Task: estimate the r²SCAN result for Bi2Li3Tb (space group P-3m1).
Answer: ρ 7.28 g/cm³ and total DOS at the Fermi energy 0.02 per eV per atom